First-principles data

- MgPt3Si [#8]: DFT (r2SCAN) energy above hull 87 meV/atom, cohesive energy 5.42 eV/atom, states at Fermi level 0.27 per eV per atom, unenhanced Sommerfeld coefficient 3.20 mJ/(mol K²), density 12.73 g/cm³, formation energy with spin-orbit coupling -0.700 eV/atom
- Pd3CuAg [#2]: DFT (r2SCAN) energy above hull 30 meV/atom, cohesive energy 3.86 eV/atom, states at Fermi level 0.87 per eV per atom, unenhanced Sommerfeld coefficient 10.25 mJ/(mol K²), density 11.05 g/cm³
- Heusler GdPd2In: r2SCAN, harmonic, at constant volume harmonic heat capacity at 298 K by r2SCAN 98.0 J/(mol K)
- Cu2AsO4 [#141]: DFT (r2SCAN) energy above hull 50 meV/atom, cohesive energy 4.10 eV/atom, states at Fermi level 0.40 per eV per atom, unenhanced Sommerfeld coefficient 6.65 mJ/(mol K²), density 5.57 g/cm³
- Hf3RuRh2 [#123]: PBEsol+DMFT electronic heat capacity coefficient γ 11.322 mJ/(mol K²)
- HfMn4In [#216]: DFT (r2SCAN) energy above hull 29 meV/atom, cohesive energy 3.70 eV/atom, states at Fermi level 0.76 per eV per atom, unenhanced Sommerfeld coefficient 10.68 mJ/(mol K²), density 8.84 g/cm³, formation energy with spin-orbit coupling -0.089 eV/atom
- CoInTiS3 [#11]: r2SCAN+rVV10 vibrational entropy (50 K) 27.0 J/(mol K), vibrational entropy (100 K) 67.2 J/(mol K), vibrational entropy (200 K) 138.0 J/(mol K), vibrational entropy (298 K) 190.2 J/(mol K), vibrational entropy (600 K) 289.2 J/(mol K), vibrational entropy (1000 K) 364.8 J/(mol K)
- Si2TeS3 [#5]: r2SCAN+rVV10, harmonic ratio of the lowest phonon gap's upper edge to its lower (1 if there is no gap) by r2SCAN 1.14, zero-point energy by r2SCAN 49.9 meV per atom, vibrational entropy at 298 K by r2SCAN 162.0 J/(mol K)